Simulation summary

Within DFT (r2SCAN), AlZnAsSe (space group R3m) (at T = 300 K) is found to have a lattice thermal conductivity along the a axis within a single 100 nm grain of 10 W/m·K, a lattice contribution to the thermal conductivity along b within one grain of size 100 nm of 10 W/m·K and an intragrain lattice thermal conductivity along c for a grain size of 100 nm of 6.2 W/m·K.